First-principles data

compound  symmetry  case  functional  result
monoclinic YIn₂AlS₆  C2/c  at 300 kelvin  r²SCAN+rVV10  phonon thermal conductivity in the a direction inside one 100 nm grain 1.1 W m-1 K-1; lattice thermal conductivity along the b axis within a single 100 nm grain 0.95 W m-1 K-1; intragranular κ_lat along the c axis (grain size 100 nm) 1.3 W m-1 K-1
rhombohedral BaSrRhCu  R3m  -  r²SCAN+rVV10  mean interband ε″ (800–2500 nm) 29